When Li15Nb16O48 (R3) is calculated with hybrid DFT (HSE06), the theoretical bandgap E_g for a single spin orientation is 5.05 eV. When Ba4PuNb3O12 (Im-3m) is calculated with hybrid DFT (HSE06), the theoretical bandgap E_g for a single spin orientation is 4.20 eV. When FeCu4S4 (No. 121) is calculated with hybrid DFT (HSE06), the theoretical bandgap E_g for a single spin orientation is 1.59 eV. When MnBe2I8 (No. 12) is calculated with hybrid DFT (HSE06), the theoretical bandgap E_g for a single spin orientation is 3.25 eV.